- H–Si–CH2–Si–F dimer under +1% strain: r2SCAN ΔSCF with a full core hole Si 2p shift of the left atom 0.40 eV, Si 2p shift of the right atom 1.30 eV